[DFT (PBEsol)] Ge1 Pd1 Pt1 Si1 in Pmc2_1: cell volume V = 122.9 Å³, number of atoms in the cell = 8
[MACE-MPA-0 (machine-learned potential)] Ba2 O6 Ru1 Ta1 in P4/mmm: cell volume V = 140.2 Å³, number of formula units Z = 1
[r²SCAN+rVV10] Y6PtCl10 in P-1: unit cell volume (17 atoms) = 464.3 Å³
[revTPSS] Li1 N2 Ta1 in I-42d: conventional cell volume (Z = 4) = 206.9 Å³
[DFT (r2SCAN)] SrRh2Sb2 in C2/m: cell volume V = 231.4 Å³, number of formula units Z = 2
[DFT (r2SCAN)] Ag1 Au2 Cu1 in P4/mmm: unit-cell volume = 63.80 Å³, number of atoms in the cell = 4
[DFT (r2SCAN)] YOF (yttrium oxyfluoride) in P2/c: cell volume V = 807.6 Å³, number of atoms in the cell = 60, volume per atom = 13.46 Å³
[DFT (PBEsol)] Zr2Ta2Cu in I4/mmm: unit-cell volume = 182.3 Å³, number of atoms in the cell = 10